{"formula": "La2Rh", "sg": "R-3m", "xc": "DFT (PBEsol)", "remark": "doubtful: it relaxed to a cell whose proportions differ from the given one's by over 8%", "formation energy [eV atom⁻¹]": -0.5}
{"formula": "monoclinic Ag₂CdGeS₃Se", "sg": "Cm", "xc": "DFT-LDA", "lowest q = 0 optical phonon frequency ν_opt (minus sign if imaginary) [cm⁻¹]": 30.49}
{"formula": "non-crystalline Sn₀.₀₇Ge₀.₂₅Se₀.₄₁S₀.₂₇", "xc": "r2SCAN with HSE06's shift", "remark": "a learned potential made the glass", "real part of the refractive index at 1550 nm": 2.398}
{"formula": "rhombohedral CaB₂S₄", "sg": "R3̄", "xc": "r2SCAN meta-GGA", "hull distance [meV per atom]": 41, "cohesive energy Ec [eV atom⁻¹]": 4.77, "theoretical density [g/cm³]": 2.15}
{"formula": "triclinic MgV₅O₁₀", "sg": "P1", "xc": "r2SCAN+U", "C45 [GPa]": -14.6, "C46 [GPa]": -10.5, "C56 [GPa]": 3.1}
{"formula": "monoclinic Ca₂ScTaN₄", "sg": "P2/m", "case": "(311̄)-oriented surface, terminated by Ca₂ScTaN₄ over Ca₂ScTaN₄", "xc": "r2SCAN meta-GGA", "surface energy per unit area [J m⁻²]": 1.9}
{"formula": "BeZn2CdTe4", "sg": "P-42m", "xc": "LDA (VWN)", "mh* (harmonic average over directions) [m_0]": 0.203}
{"formula": "monoclinic AgTiO(AsO₄)", "sg": "C2/c", "xc": "r2SCAN meta-GGA", "electric field gradient (EFG) Vzz at arsenic nuclei [×10²¹ V/m²]": -1.32, "electric field gradient asymmetry η at the arsenic nucleus": 0.74, "unsigned quadrupole coupling constant (QCC) of As [MHz]": 9.90, "As NQR frequency ν_NQR (highest line) [MHz]": 5.38}
{"formula": "tetragonal Cu₂InBS₄", "sg": "I4̄2m", "xc": "r2SCAN meta-GGA", "total magnetic moment per atom [μB per atom]": 0.0}
{"formula": "Mg8V5O16", "sg": "P1", "xc": "r2SCAN+U", "V 3d electron count per atom (filled states)": 3.1, "V 3d-band center vs. VBM (occupied states) [eV]": -2.68, "O 2p electron count per atom (filled states)": 5.3, "O 2p-band center vs. VBM (occupied states) [eV]": -4.09}
{"formula": "trigonal La₃MnGa₅O₁₄", "sg": "P321", "case": "300 K", "xc": "r2SCAN+U", "κ_lat [W/mK]": 1.5, "lattice thermal conductivity without isotope scattering [W/mK]": 1.5, "lattice thermal conductivity at a crystallite size of 100 nm [W/mK]": 1.4, "lattice component of thermal diffusivity [mm²/s]": 0.62, "volumetric heat capacity at constant volume [MJ/(m³ K)]": 2.46, "Cv-weighted anharmonic phonon linewidth as % of frequency": 4.6}
{"formula": "tetragonal YPd₂Sn₂", "sg": "P4/nmm", "xc": "HSEsol", "D(E) averaged from about 0.2 eV below to about 0.2 eV above EF [states/eV per atom]": 0.391}
{"formula": "monoclinic Ru₃CuAl₆", "sg": "C2", "case": "Mn dopant on a Cu site, 1 out of 4", "xc": "r2SCAN meta-GGA", "substitution energy E_sub [eV]": 0.0}
{"formula": "2H-tungsten diselenide", "case": "defect pair of a P dopant on a Se site and a Re dopant on a W site", "xc": "HSE06 hybrid DFT", "remark": "at or just beyond a band edge in HSE06", "E(0/−) - E_VBM [eV]": 1.53}
{"formula": "tetragonal CrPd₅Se", "sg": "P4/mmm", "xc": "r2SCAN meta-GGA", "average Bader volume per Cr atom [Å³]": 11.0, "average Bader volume per Pd atom [Å³]": 16.8, "average Bader volume per Se atom [Å³]": 16.4}
{"formula": "BaSn3I8", "sg": "R-3m", "xc": "r2SCAN+rVV10", "average Bader volume per Ba atom [Å³]": 28.7, "average Bader volume per Sn atom [Å³]": 25.7, "average Bader volume per I atom [Å³]": 51.2}
{"formula": "Mn5O9F", "sg": "P1", "case": "at 300 K", "xc": "r2SCAN+U+rVV10", "median MFP of heat-carrying phonons [nm]": 71, "median heat-carrier speed [km/s]": 4.9, "median lifetime of the phonons responsible for heat conduction [ps]": 15}
{"formula": "orthorhombic KTaB₂O₆", "sg": "Pmn2₁", "xc": "r2SCAN shifted to the HSE06 gap", "refractive index at 589 nm for light polarized along a": 1.73, "RI at 589 nm (along b)": 1.77, "c-axis refractive index at 589 nm": 1.74}
{"formula": "Sc4NbC4Br", "sg": "R-3m", "xc": "r2SCAN meta-GGA", "total magnetic moment per atom [μB per atom]": 0.0}
{"formula": "monoclinic Tl₃YbSe₃", "sg": "P2₁/m", "xc": "r2SCAN+rVV10", "average Bader volume per Tl atom [Å³]": 34.7, "average Bader volume per Yb atom [Å³]": 15.4, "average Bader volume per Se atom [Å³]": 31.7}
{"formula": "blödite-type Na₂Mn(SO₄)₂·4H₂O", "xc": "HSE06 hybrid DFT", "electronic contribution to the dielectric constant": 2.25, "refractive index": 1.50, "refractive index anisotropy (Δn)": 0.007, "reflectance in the transparent region below the gap": 0.040, "αel [Å³ per formula unit]": 17.7}
{"formula": "monoclinic KAgZn₃SO₃", "sg": "Cm", "xc": "DFT (PBEsol)", "remark": "doubtful", "average high-frequency dielectric constant": 5.485, "direction-averaged n(0)": 2.342}
{"formula": "orthorhombic Zr₆TaIn₅", "sg": "Cmmm", "xc": "r2SCAN meta-GGA", "volume-normalised absorption cross-section of a small spherical particle in water over 400–700 nm [μm²/μm³]": 13, "volume-normalised absorption cross-section of a small spherical particle in water over 700–1350 nm [μm²/μm³]": 5.2}
{"formula": "CsCu3Sc2S5", "sg": "Cmcm", "xc": "r2SCAN meta-GGA", "energy separation between the two highest valence bands [eV]": 0.01}